Calculated properties

orthorhombic Ti4Ta2O13 (titanium tantalum oxide) (Ima2, no. 46)
functional: HSE06, on the structure from r²SCANh
electronic permittivity in HSE06: 6.03

orthorhombic AlGeF5 (P2_12_12_1, no. 19)
functional: HSE06, on the structure from r²SCAN
electronic permittivity in HSE06: 2.32